Simulation summary

PBEsol predicts that MnCaOS in Cmc2₁ (remark: not the ground state) has a unit cell volume of 284.4 Å³, a number of atoms in the cell of 16 and a volume per atom of 17.78 Å³.

r²SCAN+D3(BJ) gives Ga₂AlZr₆N₃ in C2/m a cell volume V of 383.0 Å³ and a number of atoms in the cell of 24.

PBEsol predicts that Zn₂IrY₃ in P4/mmm has a unit cell volume (6 atoms) of 126.1 Å³.

r²SCAN+rVV10 gives C₁₉H₁₅NO₄ in P1̄ a cell volume of 699.7 Å³ and a number of formula units Z of 2.

HSE06 gives WO2 in P21 a cell volume V of 194.4 Å³, a number of atoms in the cell of 18 and a volume per atom of 10.80 Å³.

PBEsol predicts that CdNaBr₃ in R3̄ has a cell volume V (hexagonal axes) of 860.4 Å³ and a number of formula units Z of 6.

r²SCAN gives ZnNa₂Br₄ in Pnma a volume of the conventional unit cell (28 atoms) of 824.8 Å³.

r²SCAN+rVV10 predicts that KCdSnBr5 in C2/c has a unit cell volume of 1141 Å³ and a number of atoms in the cell of 32.

PBEsol predicts that RhSr₂CdO₅ in Immm has a unit cell volume (Z = 2) of 251.7 Å³ and a volume per atom of 13.99 Å³.

r²SCAN predicts that Zn₄Cu₃S₆ in P3m1 has a volume of the unit cell of 234.8 Å³ and a number of formula units Z of 1.

HSE06+D3 gives C₄Cl₃CoO₄Ge in R3 a conventional cell volume (hexagonal axes, Z = 3) of 795.1 Å³ and a volume per atom of 20.39 Å³.

PBE gives GeSiO₄ in F4̄3m a unit cell volume of 457.9 Å³, a number of formula units Z of 4 and a volume per atom of 19.08 Å³.

r²SCAN+rVV10 gives CdCsAs in P6₃/mmc a cell volume of 205.7 Å³, a number of formula units Z of 2 and a volume per atom of 34.28 Å³.

r²SCAN+rVV10 gives TaAgTe₂ in P6₃mc a volume of the unit cell (Z = 2) of 196.8 Å³ and a volume per atom of 24.60 Å³.

r²SCAN+rVV10 predicts that Te₂SeO₇ in Pmn2₁ has a unit cell volume of 301.4 Å³ and a number of formula units Z of 2.

r²SCAN+rVV10 predicts that KIn4I5 in I4/m has a cell volume V of 826.6 Å³ and a number of formula units Z of 2.

r²SCAN predicts that In3AlN2P2 in Amm2 has a cell volume of 300.0 Å³ and a number of formula units Z of 2.

MACE-MPA-0 (machine-learned potential) gives Nb₃Ti₃CN₅ in P3m1 a conventional cell volume (Z = 1) of 124.3 Å³.

r²SCAN gives AlOF in Pmn21 a unit cell volume (Z = 2) of 56.10 Å³.

HSE06 predicts that WRh8 in I4/mmm has a conventional cell volume (18 atoms) of 246.4 Å³.

SevenNet-l3i5 (machine-learned potential) gives Fe3IrPtNi in P4mm (remark: not the ground state) a cell volume (6 atoms) of 79.57 Å³ and a volume per atom of 13.26 Å³.

r²SCAN gives K₃VO₄ (potassium orthovanadate) in I4̄2m a unit cell volume of 321.6 Å³, a number of atoms in the cell of 16 and a volume per atom of 20.10 Å³.

HSE06 gives double perovskite lanthanum cobalt manganite in P2₁/c a volume of the unit cell (20 atoms) of 235.0 Å³.

PBEsol predicts that ordered Mg₀.₂₅Cd₀.₇₅Te in Cm has a unit cell volume (16 atoms) of 543.8 Å³ and a volume per atom of 33.99 Å³.

SG4 gives Sn₃Ge₂Si₃ in Cm a cell volume of 409.6 Å³ and a number of formula units Z of 2.

PET-OMat-S (machine-learned potential) predicts that PtSn4-type Sn₄Ir has a unit cell volume of 474.6 Å³ and a number of atoms in the cell of 20.

r²SCAN+rVV10 gives c-boron nitride a unit cell volume (8 atoms) of 46.96 Å³ and a volume per atom of 5.870 Å³.

r²SCAN gives GaTiV2N2 in P63/mmc a cell volume V (Z = 2) of 132.0 Å³.

r²SCAN gives SiTe₂ (silicon ditelluride) in P2₁/c a volume of the unit cell (Z = 12) of 1229 Å³.

PBEsol gives zinc-blende magnesium sulfide a conventional cell volume (8 atoms) of 180.5 Å³ and a volume per atom of 22.57 Å³.

LAK gives Rb₃VO₄ (rubidium orthovanadate) in P4̄3m a unit-cell volume (Z = 1) of 182.4 Å³.

r²SCAN+rVV10 gives Mg₂Zn₃Br₆O₈H₈ in P1̄ a unit cell volume of 391.2 Å³ and a number of formula units Z of 1.